Simulation summary

Compound	Symmetry	Theory	Result
Er2Cu2In	P4/mbm	r²SCAN	energy above the convex hull 0.0 meV atom⁻¹; N(EF) 0.76 per eV per atom; bare electronic specific heat coefficient γ 8.95 mJ/(mol K²); density ρ 9.45 g/cm³
La2SiAs	Cmcm, no. 63	r2SCAN+rVV10	energy above the convex hull 37 meV atom⁻¹; cohesive energy 5.38 eV atom⁻¹; N(EF) 0.45 per eV per atom; bare electronic specific heat coefficient γ 4.28 mJ/(mol K²); density ρ 5.63 g/cm³
BaGaTeO6	P-31c	r²SCAN	energy above the convex hull 118 meV atom⁻¹; cohesive energy 4.45 eV atom⁻¹; N(EF) 0.69 per eV per atom; bare electronic specific heat coefficient γ 14.76 mJ/(mol K²); density ρ 5.29 g/cm³; formation energy E_f calculated with spin–orbit coupling (SOC) -1.755 eV atom⁻¹
Nb2Ni2Ir	P4/mbm, no. 127	r²SCAN	energy above the convex hull 32 meV atom⁻¹; cohesive energy 6.25 eV atom⁻¹; N(EF) 0.38 per eV per atom; bare electronic specific heat coefficient γ 4.45 mJ/(mol K²); density ρ 11.7 g/cm³; formation energy E_f calculated with spin–orbit coupling (SOC) -0.391 eV atom⁻¹
La2Rh3Si5	Ibam, no. 72	r²SCAN	energy above the convex hull 0.0 meV atom⁻¹; cohesive energy 5.75 eV atom⁻¹; N(EF) 0.49 per eV per atom; bare electronic specific heat coefficient γ 11.5 mJ/(mol K²); density ρ 6.90 g/cm³
Ti5CoAs2	I4/mcm, no. 140	r²SCAN	energy above the convex hull 68 meV atom⁻¹; cohesive energy 4.97 eV atom⁻¹; N(EF) 0.90 per eV per atom; bare electronic specific heat coefficient γ 17.04 mJ/(mol K²); density ρ 6.09 g/cm³
Cu4In	Imma	r²SCAN	energy above the convex hull 42 meV atom⁻¹; cohesive energy 3.58 eV atom⁻¹; N(EF) 0.30 per eV per atom; bare electronic specific heat coefficient γ 3.55 mJ/(mol K²); density ρ 9.12 g/cm³
Ca2PtCuN	P4/mmm	r²SCAN	energy above the convex hull 89 meV atom⁻¹; cohesive energy 4.43 eV atom⁻¹; N(EF) 0.10 per eV per atom; bare electronic specific heat coefficient γ 1.15 mJ/(mol K²); density ρ 6.65 g/cm³; formation energy E_f calculated with spin–orbit coupling (SOC) -0.684 eV atom⁻¹
Pd3Se4	R-3m	r2SCAN+rVV10	energy above the convex hull 67 meV atom⁻¹; cohesive energy 3.74 eV atom⁻¹; N(EF) 0.36 per eV per atom; bare electronic specific heat coefficient γ 5.88 mJ/(mol K²); density ρ 7.74 g/cm³
TaGa2Al	I4/mmm, no. 139	r²SCAN	energy above the convex hull 66 meV atom⁻¹; cohesive energy 4.53 eV atom⁻¹; N(EF) 0.15 per eV per atom; bare electronic specific heat coefficient γ 1.44 mJ/(mol K²); density ρ 9.33 g/cm³; formation energy E_f calculated with spin–orbit coupling (SOC) -0.222 eV atom⁻¹
Sr2Zn5Sn3	Ibam	r²SCAN	energy above the convex hull 20 meV atom⁻¹; cohesive energy 2.46 eV atom⁻¹; N(EF) 0.27 per eV per atom; bare electronic specific heat coefficient γ 6.5 mJ/(mol K²); density ρ 6.20 g/cm³; formation energy E_f calculated with spin–orbit coupling (SOC) -0.389 eV atom⁻¹
YPd2Si	Pnma, no. 62	r²SCAN	energy above the convex hull 0.0 meV atom⁻¹; cohesive energy 5.25 eV atom⁻¹; N(EF) 0.36 per eV per atom; bare electronic specific heat coefficient γ 3.36 mJ/(mol K²); density ρ 7.82 g/cm³
Zr2CoAl3	R-3m	r²SCAN	energy above the convex hull 16 meV atom⁻¹; cohesive energy 5.03 eV atom⁻¹; N(EF) 0.54 per eV per atom; bare electronic specific heat coefficient γ 7.68 mJ/(mol K²); density ρ 5.34 g/cm³
BaIrZn2Ge	P4/mmm	r²SCAN	energy above the convex hull 71 meV atom⁻¹; cohesive energy 3.63 eV atom⁻¹; N(EF) 0.54 per eV per atom; bare electronic specific heat coefficient γ 6.40 mJ/(mol K²); density ρ 7.79 g/cm³; formation energy E_f calculated with spin–orbit coupling (SOC) -0.434 eV atom⁻¹
Ti2CoAl3	P63/mmc	r²SCAN	energy above the convex hull 51 meV atom⁻¹; cohesive energy 4.61 eV atom⁻¹; N(EF) 0.44 per eV per atom; bare electronic specific heat coefficient γ 6.18 mJ/(mol K²); density ρ 4.42 g/cm³
K6RuF12	R-3, no. 148	r²SCAN	energy above the convex hull 68 meV atom⁻¹; cohesive energy 3.65 eV atom⁻¹; N(EF) 0.65 per eV per atom; bare electronic specific heat coefficient γ 28.9 mJ/(mol K²); density ρ 2.39 g/cm³
WMn4Al3	P4/mmm, no. 123	r²SCAN	energy above the convex hull 101 meV atom⁻¹; cohesive energy 4.11 eV atom⁻¹; N(EF) 0.32 per eV per atom; bare electronic specific heat coefficient γ 6.00 mJ/(mol K²); density ρ 7.61 g/cm³; formation energy E_f calculated with spin–orbit coupling (SOC) -0.145 eV atom⁻¹
Nb2MnRu	P4/mmm	r²SCAN	energy above the convex hull 88 meV atom⁻¹; cohesive energy 5.72 eV atom⁻¹; N(EF) 0.53 per eV per atom; bare electronic specific heat coefficient γ 5.04 mJ/(mol K²); density ρ 9.48 g/cm³
FePt5P	P4/mmm, no. 123	r²SCAN	energy above the convex hull 0.0 meV atom⁻¹; cohesive energy 5.61 eV atom⁻¹; N(EF) 0.27 per eV per atom; bare electronic specific heat coefficient γ 4.48 mJ/(mol K²); density ρ 16.86 g/cm³; formation energy E_f calculated with spin–orbit coupling (SOC) -0.370 eV atom⁻¹
Ba3Pd6Sb2As	P-3m1, no. 164	r2SCAN+rVV10	energy above the convex hull 79 meV atom⁻¹; cohesive energy 4.27 eV atom⁻¹; N(EF) 0.51 per eV per atom; bare electronic specific heat coefficient γ 14.5 mJ/(mol K²); density ρ 7.37 g/cm³; formation energy E_f calculated with spin–orbit coupling (SOC) -0.769 eV atom⁻¹
MnPt3	P63/mmc, no. 194	r²SCAN	energy above the convex hull 39 meV atom⁻¹; cohesive energy 5.54 eV atom⁻¹; N(EF) 0.70 per eV per atom; bare electronic specific heat coefficient γ 6.56 mJ/(mol K²); density ρ 17.76 g/cm³; formation energy E_f calculated with spin–orbit coupling (SOC) -0.455 eV atom⁻¹
InCrBr2Cl	P4/mmm, no. 123	r2SCAN+U+rVV10	energy above the convex hull 52 meV atom⁻¹; N(EF) 0.17 per eV per atom; bare electronic specific heat coefficient γ 1.95 mJ/(mol K²); density ρ 4.51 g/cm³
MgZr2Ga	P4/mmm	r²SCAN	energy above the convex hull 117 meV atom⁻¹; cohesive energy 4.26 eV atom⁻¹; N(EF) 0.84 per eV per atom; bare electronic specific heat coefficient γ 7.88 mJ/(mol K²); density ρ 5.75 g/cm³
Ag2PO4	P21/m, no. 11	r²SCAN	energy above the convex hull 106 meV atom⁻¹; cohesive energy 4.16 eV atom⁻¹; N(EF) 0.25 per eV per atom; bare electronic specific heat coefficient γ 4.20 mJ/(mol K²); density ρ 4.89 g/cm³